DFT results

According to DD-RSH-CAM, Li_Sr in monoclinic Sr2NbN3 in C2/c (Wyckoff site 8f, x = 0.24, y = 0.2, z = 0.86) has a (2+/3+) triple donor level above the valence band of 0.25 eV, a (2+/3+) triple donor level below the conduction band of 3.63 eV, a (-/0) acceptor level above the valence band of 0.95 eV and a (-/0) acceptor level below the conduction band of 2.93 eV.
At the r²SCAN+rVV10 level, orthorhombic Sr2AlSbTe5 in Cmc21 (evaluated at temperature T = 300 K) shows a 50% quantile of the κL-weighted phonon frequency distribution of 32 cm-1 and a 90% quantile of the κL-weighted phonon frequency distribution of 100 cm-1.
At the r²SCAN level, ScAgLiAl in F-43m shows a DOS within ~0.2 eV of EF of 0.112 states/eV per atom, a Hill-averaged shear modulus GH of 54.12 GPa, an aggregate Young's modulus Y (VRH) of 132.8 GPa, an elastic constant C11 of 120.8 GPa, an elastic constant C12 of 61.12 GPa and an elastic constant C44 of 80.58 GPa.
According to LDA, orthorhombic WO2 in Pbcn (using the SnO2 cell parameters) has a DOS within ~0.4 eV of EF of 0.467 states/eV per atom.
At the r²SCAN level, cubic MnCuAuZn in F-43m shows a magnetisation μ0M of 0.83 T and a degree of spin polarisation at the Fermi energy of -26 %.
According to r²SCAN+rVV10, Cs2LiScAt6 in Fm-3m has an average electron effective mass of 2.30 m_e.
According to r²SCAN, rhombohedral ScTaMn4 in R3m has a shear modulus μ of 88 GPa.
At the r²SCAN level, a dilute V solute in ScRh3Si7 in R-3c (remark: it replaces Sc; with a chemical potential of -2.08 eV for the replaced atom) shows a solution energy referenced to the solute's elemental chemical potential of 0.03 eV.
At the r²SCAN+rVV10 level, monoclinic C6H6CuN2O4 in C2/c shows a copper electric field gradient (Vzz) of -14.5 ×10²¹ V/m², an EFG asymmetry parameter η at the Cu site of 0.15, a magnitude of the Cu quadrupole coupling constant of 77.3 MHz, a highest Cu NQR frequency of 38.8 MHz, a nitrogen electric field gradient (Vzz) of -7.13 ×10²¹ V/m² and an EFG asymmetry parameter η at the N site of 0.47.
According to r²SCAN, monoclinic Zr3NiSi3 in C2/m has a CIE 1976 lightness of 75, an a* value of 2, a yellowness (b*) of 3 and a metric chroma C*ab of 4.
At the SG4 level, AlB2N3 in Imm2 (at 10 GPa) shows an average volume per atom of 7.0 Å³ per atom.
At the r²SCAN level, Bi2CuPtO6 in P21/c shows an elastic stiffness constant C11 of 213 GPa, an elastic stiffness constant C12 of 106 GPa, an elastic stiffness constant C13 of 56.1 GPa, an elastic stiffness constant C22 of 176 GPa, an elastic stiffness constant C23 of 77.6 GPa and an elastic stiffness constant C33 of 59.4 GPa.
According to r²SCAN, rhombohedral Fe6Rh3N in R-3m has a Fe 3d partial density of states at the Fermi level per eV per Fe atom of 0.69, a Rh 4d partial density of states at the Fermi level per eV per Rh atom of 0.53 and a N 2p partial density of states at the Fermi level per eV per N atom of 0.30.
At the r²SCAN+rVV10 level, the (011) surface of Ba3Al2As4 in Pnma (ending in Ba over As, from the bulk band edges) shows an E_vac − E_CBM of 1.52 eV.
At the SOGGA11 level, orthorhombic Ag3Zn6Ga2BO12 in I222 (biaxial ε∥ = +1.5%, (010) plane) shows an average volume per atom of 12.3 Å³ per atom.
At the r²SCAN and r²SCAN+rVV10 level, tetragonal AgIn5S8 in P-42m shows a largest ωLO among the polar modes of 358 cm-1.